Task: estimate the DFT (r2SCAN) result for Tm5Pt3 (P63/mcm).
Answer: reflectivity at 450 nm 55 %, reflectivity at 550 nm 57 %, reflectivity at 633 nm 58 % and reflectivity at 650 nm 59 %

Q: What does r²SCAN+rVV10 give for TlBS2 (R-3m)?
A: The magnetic moment per atom is 0.00 Bohr magnetons per atom.